We ran r2SCAN+rVV10 on monoclinic C10H8N4O14SYb2 [No. 15] and found that its S-site Vzz is -1.28 ×10²¹ V/m², its asymmetry parameter of the electric field gradient at S is 0.40, its magnitude of the S quadrupole coupling constant is 2.15 MHz and its maximum sulfur nuclear quadrupole resonance (NQR) frequency is 1.10 MHz. We ran r2SCAN with HSE06 band edges on the Zn_Ta defect in tetragonal ZnTa2O6 [No. 136] (under the most favorable growth conditions for the defect) and found that its defect formation energy at mid-gap is 0.99 eV. We ran DFT-r2SCAN on monoclinic Rb4U3O8(AsO4)2 [No. 11] and found that its atomic volume is 17 Å³/atom. We ran DFT-r2SCAN on trigonal TlMnTeO6 [No. 149] and found that its Tl magnetic moment is -0.16 μ_B and its Mn magnetic moment is 2.38 μ_B. When tetragonal La2Pd9Ag [No. 123] is calculated with DFT-r2SCAN, the density of electronic states at εF is 0.66 per eV per atom. When monoclinic La3Cu2Zn7 [No. 12] is calculated with DFT-PBEsol (remark: doubtful: it relaxed to a cell whose proportions differ from the given one's by over 8%), the elastic stiffness coefficient c33 is 116.2 GPa, the elastic stiffness coefficient c44 is 28.59 GPa, the Poisson's ratio (Hill) is 0.347, the speed of sound (longitudinal, polycrystalline) is 3.853 km s⁻¹, the vt (polycrystal) is 1.867 km s⁻¹ and the θD^el is 237.4 K. When triclinic C16H4F10N4 [No. 2] (at a pressure of 2 GPa) is calculated with DSH, the computed electronic band gap is 4.7 eV. We ran DFT-HSE06 on BeHg3SeTe3 [Amm2] (at 1 GPa) and found that its computed electronic band gap is 0.6 eV. We ran r2SCAN+rVV10 shifted to the HSE06 gap on trigonal Ba3Po2Se [No. 164] and found that its computed offset of the absorption onset above the band gap is 0.44 eV, its photon energy hν at the 10 per micron onset of direct absorption is 2.78 eV, its α_dir(589 nm) is 0.00 per μm and its photovoltaic efficiency limit of a 0.5 μm film from direct optical transitions is 9.8 %. We ran HSE06 with spin–orbit coupling on CB electrons in orthorhombic K2PdAs2 [No. 63] and found that its thermoelectric power at 300 K and a carrier density of 1e+18 cm⁻³ is -686 μV/K, its thermoelectric power at 300 K and a carrier density of 1e+19 cm⁻³ is -488 μV/K, its thermoelectric power at 300 K and a carrier density of 1e+20 cm⁻³ is -291 μV/K and its thermoelectric power at 300 K and a carrier density of 1e+21 cm⁻³ is -102 μV/K. When tetragonal FrTcO4 [No. 141] is calculated with DFT-r2SCAN, the per-atom electron population of the occupied Tc(4d) states is 4.2, the band center ε_4d − E_VBM of occupied Tc states is -3.84 eV, the per-atom electron population of the occupied O(2p) states is 4.7 and the band center ε_2p − E_VBM of occupied O states is -1.45 eV. We ran DFT-HSE06 on NH4At2 [P42/nmc] and found that its computed electronic band gap is 0.0 eV. We ran OFR2 on orthorhombic ordered GaAs0.25Sb0.75 [No. 25] and found that its computed electronic band gap is 0.2 eV. Experimentally, GaAs0.25Sb0.75 (alloy, F-43m) has a band gap of 0.68 eV (polycrystal, 300 K, optical). We ran DFT-HSE06 on an orthorhombic SrLu2O4(100) slab [No. 62] (terminated by a half layer of Sr over O, from the bulk band edges) and found that its E_vac − E_VBM is 4.2 eV. When Sr on Mg's site in Sr3Mg2Cu2As4 [P-3m1] (in the growth that favours it most) is calculated with r2SCAN with HSE06 band edges, the defect formation energy at mid-gap is 1.39 eV. We ran r2SCAN+rVV10 on triclinic C15H18O4S [No. 2] and found that its E above hull is 178 meV per atom, its crystal binding energy relative to isolated atoms is 4.77 eV/atom and its density ρ is 1.44 g/cm³.